Computed values

Crystal	Symmetry	System	Theory	Remark	Formation energy [eV]
La₅Sb₃Br	P6₃/mcm	neutral hydrogen interstitial, 36-atom cell, chemical potentials of the pure elements	DFT-HSE06	doubtful: it includes the strain energy of another functional's geometry	-0.16
Sc₅GaN₆	Pmmm	neutral scandium-site vacancy (site 1 of 3), 48-atom cell, chemical potentials of the pure elements	DFT-PBEsol	-	9.21
barium cobalt arsenate	R3̄	neutral oxygen-site vacancy, under oxygen-rich conditions	DFT-r2SCAN	-	2.28
YTiNO₂	I2₁2₁2₁	neutral nitrogen-site vacancy, 40-atom cell, chemical potentials of the pure elements	DFT-PBEsol	-	3.00
SrIrZnGa	R3m	neutral Ir vacancy, 32-atom cell, from the pure elements	GAM	doubtful: it includes the strain energy of another functional's geometry	0.80
CuGaBr₄	I4̄	neutral gallium-site vacancy, 30-atom cell, chemical potentials of the pure elements	DFT-r2SCAN	-	4.42
CaTa₄O₁₁	P6₃22	neutral oxygen-site vacancy, 4f position, fractional coordinates 1/3, 2/3, 0.03, oxygen-rich environment	DFT-r2SCAN	-	5.06
Cd₂Zn₅S₇	R3m	neutral cadmium-site vacancy (site 1 of 2), 42-atom cell, chemical potentials of the pure elements	DFT-PBEsol	-	3.45
olivine-type NaSmGeO₄	-	neutral oxygen-site vacancy, under oxygen-rich conditions	DFT-r2SCAN	-	3.98
Pt₉Cu₃B₅	P6̄2m	neutral antisite boron on the platinum sublattice (3-fold site), 34-atom cell, chemical potentials of the pure elements	r²SCAN+SOC	doubtful: it includes the strain energy of another functional's geometry	2.66
Y₃Al₂	P4/mbm	neutral hydrogen interstitial, 30-atom host supercell, Al-rich regime	mBEEF	doubtful: it includes the strain energy of another functional's geometry	-0.92
Cu₅Sn	F4̄3m	neutral copper-site vacancy (16-fold site), 24-atom host supercell, Cu-rich regime	DFT-PBEsol	-	0.57